Simulation summary

1. TlCl [Pm-3m]: vdW-DF-cx bulk modulus 29 GPa; vs measured: bulk modulus 23.6 GPa
2. AlAs(110) [F-43m] deposited on CdSnP₂(110) [I-42d]: r2SCAN+rVV10 work of separation W_sep 1.81 J/m^2, shortest interfacial contact distance 2.34 angstrom, interface dipole barrier 0.01 eV
3. ScSb₃Te₆ [R-3m]: r2SCAN+rVV10 energy above the convex hull 8 meV per atom, cohesion energy 3.21 eV atom⁻¹, ρ 6.03 g/cc, ΔH_f (incl. SOC) -0.439 eV atom⁻¹
4. MgCuP [F-43m]: r2SCAN+rVV10 net magnetic moment μ 0.00 μB/atom
5. Y2AgAuS4 [P-6m2]: r2SCAN+rVV10 average Bader volume per Ag atom 30.6 Å^3, average Bader volume per Y atom 14.4 Å^3, average Bader volume per Au atom 32.7 Å^3, average Bader volume per S atom 29.7 Å^3
6. Ca₁₄Zn₄Al₁₂O₃₅ [F23]: r2SCAN distance between the nearest aluminum and oxygen atoms 1.76 angstrom, distance between the nearest zinc and oxygen atoms 2.00 angstrom, distance between the nearest calcium and oxygen atoms 2.27 angstrom
7. K2Nd2Sb2O [I4/mmm]: PBEsol average volume per atom 30.8 Å^3/atom
8. KTlGe₂Te₃ [P2₁3]: r2SCAN+rVV10 net magnetic moment μ 0.00 μB/atom